DFT results

Pd4Th in P4/m / DFT (r2SCAN) / total spin moment per formula unit: 0.00 μB
Cd2GeS4 in I-42m / hybrid DFT (HSE06) / net moment: 0.00 μB per formula unit
Cr2N in P-31m / DFT (PBE) (remark: in its own antiferromagnetic order) / net magnetic moment: 0.00 μB/formula unit
Heusler Ni2MnSn in Fm-3m / DFT (r2SCAN) / net moment: 4.43 μB/formula unit